Computed values

Compound, System, Functional, Remark, Result, experiment
single-layer MoSSe (Se side down) contacted by NiSi2(110), -, r2SCAN+rVV10 with HSE06 band edges, "this method failed a lab check: a barrier's change between two contacts, against spectra", E_c − E_F at the interface 1.20 eV; E_F − E_v at the interface 0.744 eV, -
HfN(100) [Fm-3m] contact on MgF2(100) [P42/mnm], -, r2SCAN+rVV10 with HSE06 band edges, this method failed a lab check: a barrier's change between two metals on one substrate, E_c − E_F at the interface 1.60 eV; E_F − E_v at the interface 8.03 eV, -
"TaN(11-20) [P-6m2] contact on AgInS2(103) [I-42d], coincidence cell 2", -, r2SCAN+rVV10 with HSE06 band edges, this method failed a lab check: a barrier's change between two metals on one substrate, E_c − E_F at the interface 0.214 eV; E_F − E_v at the interface 1.24 eV, -
"Fm-3m Ac(111) on R-3m NaLuS2(0001), fit 2", -, r2SCAN+rVV10 with HSE06 band edges, this method failed a lab check: a barrier's change between two metals on one substrate, E_c − E_F at the interface 0.294 eV; E_F − E_v at the interface 2.95 eV, -
Ge(001)/NiGe(010) heterointerface with Bi atoms occupying Ge sites, impurity sheet density 1.55×10¹⁴ cm⁻², hybrid DFT (HSE06), an idealized interface; the same calculation in r2SCAN failed its lab check, Schottky barrier height for electrons 0.50 eV; valence-band Schottky barrier 0.25 eV, -
single-layer α-In2Se3 (octahedral In down) contacted by Pt(110), -, r2SCAN+rVV10 with HSE06 band edges, "this method failed a lab check: a barrier's change between two contacts, against spectra", E_c − E_F at the interface -0.301 eV; E_F − E_v at the interface 1.84 eV, -
a-Nd0.6Hf0.4O1.7/GaN interface, -, r2SCAN with hybrid band edges, a learned potential made the glass; this method failed a lab check: barrier for electrons; 4f levels left out, conduction band offset (insulator relative to the semiconductor) 1.751 eV, -
Ba3SnO(100) [Pm-3m] contact on CaMoO4(001) [I41/a], -, r2SCAN+rVV10 with HSE06 band edges, this method failed a lab check: a barrier's change between two metals on one substrate, E_c − E_F at the interface 0.37 eV; E_F − E_v at the interface 4.45 eV, -
ErSi on BeTe(110), -, r2SCAN with HSE06 band edges, this method failed a lab check: a barrier's change between two contacts on one III–V crystal; this method failed a lab check: a barrier's change between two nitrides or other such compounds on Si or Ge; 4f levels left out, E_c − E_F at the interface 1.34 eV; E_F − E_v at the interface 1.06 eV, -
NbPd3(112) [I4/mmm] contact on MgPSe3(0001) [R-3], -, r2SCAN+rVV10 with HSE06 band edges, this method failed a lab check: a barrier's change between two metals on one substrate, E_c − E_F at the interface 1.47 eV; E_F − E_v at the interface 1.53 eV, -
Yb3Si5/InAlAs2(110) Schottky junction, -, r2SCAN with HSE06 band edges, this method failed a lab check: a barrier's change between two contacts on one III–V crystal; this method failed a lab check: a barrier's change between two nitrides or other such compounds on Si or Ge, E_c − E_F at the interface 0.30 eV; E_F − E_v at the interface 1.06 eV, -
ErSb/ZnS(001) Schottky junction, -, r2SCAN with HSE06 band edges, this method failed a lab check: a barrier's change between two contacts on one III–V crystal; this method failed a lab check: a barrier's change between two nitrides or other such compounds on Si or Ge; 4f levels left out, E_c − E_F at the interface 0.954 eV; E_F − E_v at the interface 2.40 eV, -
Yb/GaP(110) Schottky junction, -, r2SCAN with HSE06 band edges, this method failed a lab check: a barrier's change between two contacts on one III–V crystal; this method failed a lab check: a barrier's change between two nitrides or other such compounds on Si or Ge, E_c − E_F at the interface 1.07 eV; E_F − E_v at the interface 1.17 eV, -
Ni3Se2(11-20) [R32] contact on LiOH(001) [P4/nmm], -, r2SCAN+rVV10 with HSE06 band edges, this method failed a lab check: a barrier's change between two metals on one substrate, E_c − E_F at the interface 1.98 eV; E_F − E_v at the interface 4.20 eV, -
ZrTe2(0001) [P-3m1] contact on InSe(0001) [R3m], -, r2SCAN+rVV10 with HSE06 band edges, this method failed a lab check: a barrier's change between two metals on one substrate, E_c − E_F at the interface 0.529 eV; E_F − E_v at the interface 0.595 eV, -
Pt(110) [Fm-3m] contact on GaAs(110) [F-43m], -, r2SCAN+rVV10 with HSE06 band edges, this method failed a lab check: a barrier's change between two metals on one substrate, E_c − E_F at the interface 0.885 eV; E_F − E_v at the interface 0.421 eV, "Pt on GaAs: Schottky barrier for electrons = 0.89 eV (electrodeposited Pt, interface probably oxide contaminated), Schottky barrier for holes = 0.48 eV (p-type, vacuum-cleaved surface, capacitance-voltage)"